DFT results

- LaPd2Pb (space group P4/mmm, #123): PET-OMAD-S (machine-learned potential) cell volume (4 atoms) 86.90 Å³
- ScCrRh4In2 (space group P4/mmm, #123): DFT-r2SCAN cell volume 126.1 Å³, number of formula units Z 1
- Rb2PdI6 (space group Fm-3m, #225): DFT-r2SCAN cell volume (Z = 4) 1454 Å³, volume per atom 40.38 Å³
- RhAl3S6 (space group R-3, #148): PET-OMat-S (machine-learned potential) cell volume (hexagonal axes) 535.4 Å³, number of atoms in the cell 30, volume per atom 17.85 Å³
- SrZnO2 (space group P4/mmm): SevenNet-l3i5 (machine-learned potential) cell volume (4 atoms) 56.73 Å³
- Sr4Sb2O9 (space group P21/c): DFT-r2SCAN cell volume 861.0 Å³, number of atoms in the cell 60, volume per atom 14.35 Å³
- alpha-TeO2: PBE+D3(BJ) cell volume (Z = 4) 177.8 Å³
- Sr3Pd6Sn3As2P (space group Fmm2, #42): DFT-PBEsol cell volume (Z = 4) 1254 Å³, volume per atom 20.90 Å³
- CsHS (space group P21/m): DFT-HSE06 cell volume 191.4 Å³, number of formula units Z 2
- IrNiSi4 (space group P4/mmm, #123): PET-OMat-S (machine-learned potential) cell volume (Z = 1) 86.65 Å³, volume per atom 14.44 Å³
- ordered Ba2Se0.5S2.5 (space group Cm, #8): r2SCAN+D3(BJ)-ATM cell volume 594.9 Å³, number of atoms in the cell 20
- Bi3SbV4O16 (space group P2, #3): PET-OMat-S (machine-learned potential) cell volume (24 atoms) 331.3 Å³
- LaRu2B2 (space group I4/mmm, #139): DFT-r2SCAN cell volume (Z = 2) 160.8 Å³, volume per atom 16.08 Å³
- Mg4Pt5ZnGe5 (space group Pnma, #62): DFT-r2SCAN cell volume 1005 Å³, number of atoms in the cell 60, volume per atom 16.75 Å³
- CeSbTe (space group P4/nmm): DFT-r2SCAN (remark: doubtful: the cell isn't fully relaxed) cell volume (Z = 2) 182.7 Å³, volume per atom 30.45 Å³
- Ag2In (space group R3m): DFT (LDA) cell volume (hexagonal axes, Z = 3) 161.1 Å³
- Ta2Fe3Ga (space group P6_3/mmc, #194): DFT-r2SCAN cell volume (12 atoms) 163.9 Å³, volume per atom 13.66 Å³
- Hf4TiS5Se5 (space group P3m1, #156): r2SCAN+D3(BJ) cell volume 347.3 Å³, number of formula units Z 1
- BaGa(PO4)2 (space group C2/m, #12): DFT-r2SCAN cell volume (Z = 2) 323.3 Å³
- Y3ScO6 (space group R-3, #148): DFT-HSE06 cell volume (hexagonal axes, 60 atoms) 841.8 Å³
- Tl2SrPb2Se4 (space group C2/m, #12): SevenNet-l3i5 (machine-learned potential) (remark: doubtful: it relaxed to a cell whose proportions differ from the given one's by over 8%) cell volume (18 atoms) 616.3 Å³, volume per atom 34.24 Å³
- Heusler MnCo2Si (space group Fm-3m, #225): DFT-r2SCAN cell volume 174.2 Å³, number of atoms in the cell 16
- Cr3Si-type Ti3Pt: DFT-r2SCAN cell volume (Z = 2) 127.6 Å³
- AgBe16Sn15As32 (space group P-4, #81): DFT-r2SCAN cell volume (Z = 1) 1415 Å³
- Ta5Ni21Pt5Te10 (space group I4, #79): DFT-r2SCAN cell volume (Z = 2) 1418 Å³
- Rb2Zn5Sb4 (space group Cmcm, #63): DFT-HSE06 cell volume (Z = 4) 1195 Å³, volume per atom 27.15 Å³
- Pd4TeSe7 (space group P3m1): DFT-HSE06 cell volume 247.6 Å³, number of formula units Z 1
- SiPNCl6 (space group P1, #1): r2SCAN+D4 cell volume 239.6 Å³, number of atoms in the cell 9
- α-V2O5 (space group Pmmn, #59): SCAN cell volume 175.4 Å³, number of formula units Z 2
- Li2Lu2Y4N7 (space group R-3m, #166): DFT-r2SCAN cell volume (hexagonal axes, 45 atoms) 594.0 Å³
- perovskite BaZrS3 (space group Pnma): PET-OMAD-S (machine-learned potential) cell volume (Z = 4) 487.1 Å³, volume per atom 24.36 Å³
- Zr5N4 (space group I4/m, #87): DFT-r2SCAN cell volume (18 atoms) 242.3 Å³